{"formula": "zinc silicate", "sg": "No. 55", "xc": "MACE-MPA-0 (machine-learned potential)", "volume of the unit cell (Z = 2) [Å³]": 133.5}
{"formula": "ScGaN2", "sg": "R3m", "xc": "DFT-HSE06", "volume of the unit cell (hexagonal axes) [Å³]": 308.8, "number of formula units Z": 6, "volume per atom [Å³]": 12.87}
{"formula": "Sc4Al3GaO12", "sg": "No. 2", "xc": "DFT-r2SCAN", "volume of the unit cell [Å³]": 189.3, "number of formula units Z": 1, "volume per atom [Å³]": 9.464}
{"formula": "CaY2HfN4", "sg": "No. 10", "xc": "DFT-r2SCAN", "volume of the unit cell (Z = 1) [Å³]": 109.9, "volume per atom [Å³]": 13.74}
{"formula": "europium(III) tungstate", "sg": "No. 15", "xc": "HSE06+D3", "remark": "D3 may have made this false", "volume of the unit cell [Å³]": 925.5, "number of atoms in the cell": 68, "volume per atom [Å³]": 13.61}
{"formula": "YAl2", "sg": "Fd-3m", "xc": "DFT-PBE", "volume of the unit cell (Z = 8) [Å³]": 488.1}
{"formula": "Pd2AgCd", "sg": "No. 139", "xc": "DFT-PBEsol", "volume of the unit cell [Å³]": 255.8, "number of atoms in the cell": 16, "volume per atom [Å³]": 15.99}
{"formula": "VCrO2Cl2", "sg": "No. 25", "xc": "rev-vdW-DF2", "volume of the unit cell (Z = 1) [Å³]": 95.82}